Computed values

When Ru6 Ta1 W1 (P4/mmm, no. 123) is calculated with DFT (PBEsol), the DOS near E$_{F}$ (about ±0.4 eV) is 1.008 states/eV per atom.